Computed values

r2SCAN predicts that LiErNiSn (space group F-43m, #216) has a volume of the unit cell of 271.3 Å³ and a number of atoms in the cell of 16.

Stillinger-Weber (force field) gives Hg3Zn2SeTe4 (space group Imm2, #44) a volume of the unit cell of 605.7 Å³ and a number of atoms in the cell of 20.

PBE gives NKN (KNaNb2O6) (space group R3m, #160) a volume of the unit cell (hexagonal axes, 30 atoms) of 390.7 Å³ and a volume per atom of 13.02 Å³.

TPSS predicts that tantalum(II) oxide (TaO) (space group R-3m, #166) has a volume of the unit cell (hexagonal axes) of 66.57 Å³ and a number of atoms in the cell of 6.

r2SCAN predicts that MnSiP (space group C2/m) has a volume of the unit cell (12 atoms) of 145.1 Å³.

PBEsol predicts that NaMgBO3 (space group C2/c) has a volume of the unit cell (24 atoms) of 240.1 Å³.

PBE predicts that Sn2SSe (space group Pmm2, #25) has a volume of the unit cell of 107.4 Å³ and a number of formula units Z of 1.

r2SCAN gives Ca2Ni3 (space group P-3m1, #164) a volume of the unit cell of 111.0 Å³ and a number of formula units Z of 1.

r2SCAN predicts that MgInGaO4 (space group R3m) has a volume of the unit cell (hexagonal axes) of 243.8 Å³ and a number of formula units Z of 3.

SevenNet-0 (machine-learned potential) predicts that NaSc2BiO6 (space group R3, #146) has a volume of the unit cell (hexagonal axes) of 394.9 Å³ and a number of atoms in the cell of 30.

r2SCAN+SOC gives CsCdGaCl6 (space group P312, #149) a volume of the unit cell of 289.8 Å³ and a number of formula units Z of 1.

r2SCAN gives Na2H2I3Br (space group Fmm2, #42) a volume of the unit cell (32 atoms) of 908.4 Å³.

r2SCAN+rVV10 gives C4H9FeN2O2S (space group C2/m, #12) a volume of the unit cell (Z = 4) of 753.2 Å³ and a volume per atom of 9.910 Å³.

r2SCAN predicts that Mo2Ru (space group I4/mmm, #139) has a volume of the unit cell (Z = 2) of 90.89 Å³.

SevenNet-0 (machine-learned potential) gives CoRh2Se4 (space group C2/m, #12) a volume of the unit cell of 247.8 Å³ and a number of formula units Z of 2.

r2SCAN+U gives MnTiIrO6 (space group P-31m, #162) a volume of the unit cell (Z = 2) of 178.9 Å³ and a volume per atom of 9.940 Å³.

rSCAN predicts that ScAl (space group Fd-3m, #227) has a volume of the unit cell (Z = 8) of 308.7 Å³.

r2SCAN+rVV10 gives ZrMo2O8 (space group C2/m) a volume of the unit cell of 314.2 Å³ and a number of formula units Z of 2.

r2SCAN+rVV10 predicts that lithium aluminum diselenide (LiAlSe2) (space group I-42d, #122) has a volume of the unit cell (16 atoms) of 365.9 Å³ and a volume per atom of 22.87 Å³.

PET-MAD-S 1.6 (machine-learned potential) predicts that epsilon-tantalum(III) nitride (space group P-62m, #189) has a volume of the unit cell (Z = 3) of 68.71 Å³.

r2SCAN gives NaCON (space group R-3c) a volume of the unit cell (hexagonal axes, 72 atoms) of 766.8 Å³.

r2SCAN gives NiPd11Tl4H3 (space group Pmmm, #47) a volume of the unit cell (19 atoms) of 267.5 Å³.

rSCAN gives LaMgAg (space group I4/mmm, #139) a volume of the unit cell (Z = 4) of 314.4 Å³ and a volume per atom of 26.20 Å³.

r2SCAN+rVV10 predicts that tricopper silicide (Cu3Si) (space group Pmmn, #59) has a volume of the unit cell of 92.16 Å³ and a number of atoms in the cell of 8.